{"compound": "NiPb2TeO6", "space_group": "C2/m", "system": "(2-10) facet", "method": "DFT-r2SCAN", "surface energy per unit area [J/m2]": 0.77}